First-principles data

According to r2SCAN meta-GGA, trigonal AlCo4Fe (P3m1) has an enthalpy of formation of -0.23 eV/atom.
At the r2SCAN meta-GGA level, orthorhombic Zn6Au6Ca (Immm) shows an elastic tensor component C44 of 27.0 GPa, an elastic tensor component C55 of 13.6 GPa and an elastic tensor component C66 of 16.6 GPa.
At the DFT (PBEsol) level, the (10-11) surface of Rh2Co3 (R-3m) (11.2 Å film) shows a surface formation energy of 2.62 J m⁻².
According to r2SCAN meta-GGA, Mo2CoIr5 (Amm2) has a bulk modulus B_0 of 333 GPa.
At the a dielectric-dependent hybrid+SOC level, the β-(AlxIn1−x)2O3 (x = 0.75)/β-Ga2O3 heterojunction (substrate: β-Ga2O3(−201)) (remark: this method failed a lab check: barrier for holes) shows a valence band offset (β-Al1.5In0.5O3 relative to β-Ga2O3) of -0.0474 eV.
According to HSE06 hybrid DFT, cubic Nb2TaZr (Fm-3m) has an enthalpy of formation of 0.12 eV/atom.
At the r2SCAN meta-GGA level, tetragonal NiMg2Sc2 (I4/mmm) shows an EFG tensor eigenvalue V_zz for Sc of 0.89 ×10²¹ V/m², an electric field gradient asymmetry η at the scandium nucleus of 0.00, a magnitude of the Sc quadrupole coupling constant of 4.74 MHz, a highest Sc NQR frequency of 1.02 MHz, an EFG tensor eigenvalue V_zz for Mg of 0.01 ×10²¹ V/m² and an EFG tensor eigenvalue V_zz for Ni of 0.55 ×10²¹ V/m².
According to r2SCAN meta-GGA, Ac2MgSiO6 (Fm-3m) has a ρ_calc of 8.57 g/cm^3, a formation energy with respect to competing phases of 37 meV per atom and a cohesive energy of the solid of 6.48 eV/atom.
At the r2SCAN+rVV10 level, monoclinic PaAc2Rb2S6 (C2/m) shows a minimum protactinium–sulfur bond distance d_min of 2.74 Å, a minimum actinium–sulfur bond distance d_min of 2.97 Å and a minimum rubidium–sulfur bond distance d_min of 3.36 Å.
At the r2SCAN+rVV10 level, triclinic TaTi3Hf3CoO16 (P1) shows a bulk modulus B_0 of 207 GPa.
According to r2SCAN+U+rVV10, RbPbVBr6 (C2) has an electron density-of-states effective mass of 9.3 m_e, an effective density of states at the conduction band edge at 300 K of 7.1e+20 cm⁻³, an E(next same-spin CB) − E(lowest CB) of 1.20 eV, a separation between E_c↑ and E_c↓ of 1.29 eV, a hole eff. mass of 2.8 m_e and a DOS effective mass m*_DOS (holes) of 2.6 m_e.
At the r2SCAN meta-GGA level, orthorhombic Mo5Nb (Cmmm) shows a DOS at E_F of 0.49 per eV per atom.
According to r2SCAN meta-GGA, LuCo5P3 (Pnma) has a minimum cobalt–phosphorus bond distance d_min of 2.13 Å and a minimum lutetium–phosphorus bond distance d_min of 2.74 Å.
According to r2SCAN meta-GGA, Sr2IrPd3As4 (P-4m2) has a D(E_F) with spin-orbit interaction of 0.57 per eV per atom.
At the PBEsol+SOC level, W substituting for Cr in SrMnCr2O8 (P-3) (1 in 6) (remark: not the ground state) shows a net magnetic moment of the simulation cell (spin only) of 14.99 μ_B, a highest spin moment of any atom of 4.157 μ_B and a largest orbital moment magnitude on any atom of 0.009 μ_B.
At the r2SCAN meta-GGA level, tetragonal InMo4Ti5 (P4/mmm) shows a reflectance at 450 nm of 52 %, a reflectance at 550 nm of 51 %, a reflectance at 633 nm of 54 % and a reflectance at 650 nm of 55 %.
According to r2SCAN meta-GGA, tetragonal IrNiMn2 (I-4m2) has an unscreened intraband plasma energy of 3.38 eV, a lowest plasmon energy of 22.46 eV, a plasmonic quality factor −ε_1/ε_2 at 633 nm of 0.10, an absorptance averaged over the solar spectrum in the opaque limit of 37 %, a VLT (10 nm film) of 14 % and an average imaginary part of the interband relative permittivity (800–2500 nm) of 50.
At the HSE06 hybrid DFT level, triclinic W4CuLa2NaO16 (P1) shows a theoretical smallest direct gap of 3.05 eV, a theoretical band gap including spin-orbit coupling of 2.94 eV, a ρ_calc of 6.84 g/cm^3 and a formation energy with respect to competing phases of 11 meV per atom.
According to PBEsol+DMFT, boron-site carbon (C(B)) in cubic Co6Ta2B (Fm-3m) (1-in-4 replacement) has a long-time d-shell moment in the paramagnet (maximum over sites) of 0.164 μ_B and a maximum instantaneous local moment of a d shell of 1.430 μ_B.
At the r2SCAN+U level, rhombohedral NpIn2TlI6 (R3) shows an E_VBM − E_VBM(opposite spin) of 0.09 eV and a spin splitting between the conduction band edges of 0.68 eV.
At the DFT (PBEsol) level, monoclinic TaLi3O4 (C2/m) (under biaxial strain of -2% in the (001) plane) shows a strain energy of 5.467 meV per atom and an average in-plane stress (σ_xx + σ_yy)/2 (tensile > 0) of -4.928 GPa.
According to r2SCAN meta-GGA, Au4InGe (C2/m) has an absorption cross section per unit volume of a small sphere in water from 400 to 700 nm of 15 μm²/μm³ and an absorption cross section per unit volume of a small sphere in water from 700 to 1350 nm of 3.3 μm²/μm³.
At the DFT-LDA level, chalcopyrite MgSiAs2 (under biaxial strain of +3% in the (001) plane) shows a lowest ω_opt(Γ) (< 0 if imaginary) of 76.06 cm-1.
According to r2SCAN+rVV10, Cs3Tl3PbBr8 (R-3m) has an energy above the hull (EAH) of 57 meV per atom, a cohesive energy of the solid of 3.00 eV/atom, a ρ_calc of 4.79 g/cm^3 and a ΔE_f with SOC of -1.317 eV/atom.
At the DD-RSH-CAM level, a lutetium-on-strontium antisite defect (Lu(Sr)) in orthorhombic Lu2SrO4 (Pnma) (remark: further charges may be stable) shows a charge-state transition level (+/−) referenced to the VBM of 6.24 eV and a charge-state transition level (+/−) under the CBM of 0.54 eV.
At the r2SCAN+rVV10 with HSE06 band edges level, cubic Ca3BiN(100) deposited on orthorhombic GeAsSe(001) shows a valence band offset (Ca3BiN relative to GeAsSe) of 1.49 eV.
At the r2SCAN+rVV10 level, the tetragonal Sr2ZnN2(001)/cubic zinc selenide (110) interface shows a work of separation W_sep of 0.86 J m⁻², a shortest nearest-neighbor distance across the interface of 1.88 Å and an interfacial dipole of -2.88 eV.
At the r2SCAN meta-GGA level, CuFeO (P4/nmm) shows a plasmonic quality factor −ε_1/ε_2 at 633 nm of 0.01, an absorptance averaged over the solar spectrum in the opaque limit of 50 %, a VLT (10 nm film) of 34 %, a hyperbolic window width of 0.00 eV and an average imaginary part of the interband relative permittivity (800–2500 nm) of 27.
At the r2SCAN meta-GGA level, monoclinic GaRu2La6 (C2/m) shows a DOS at E_F of 0.95 per eV per atom.
At the r2SCAN meta-GGA level, orthorhombic Sn2MoTi3 (Cmmm) shows a magnetic moment per atom of 0.00 μB/atom.
At the HSE06 hybrid DFT level, the cubic ScBiBa2O6(100) surface (Fm-3m) (top layer Ba2O2, then BiScO4, from the bulk band edges) shows a valence band maximum below the vacuum level of 4.93 eV.
At the r2SCAN with HSE06 band edges level, a calcium self-interstitial (Ca(i)) in orthorhombic Ca3SiO (Imma) (in the growth regime where the defect forms most readily) (remark: further charges may be stable) shows an energy of defect formation with the Fermi level at the gap centre of 4.38 eV.